When Y4Cu3Zn (Pmmm) is calculated with r2SCAN, the cell volume per atom is 21.2 Å^3/atom.
When SrLaAsSe (P2_1/m, no. 11) is calculated with r2SCAN, the cell volume per atom is 30.6 Å^3/atom.